DFT results

a learned potential, harmonic, at constant volume, on a structure that the potential relaxed and DFT didn't gives NaRbSiO3 in P21 a harmonic phonon heat capacity at 298 K calculated with a machine-learned potential of 111.6 J/(mol K).